DFT results

compound & symmetry & theory & result \\
\hline
NiPd3Cu4 & P4/mmm & DFT-r2SCAN & compression modulus 176 GPa \\
orthorhombic Ca3Mn2CoRu3As6 & F222, orthorhombic & MACE-MPA-0 (machine-learned potential) & volume per atom 18.0 Å3/atom \\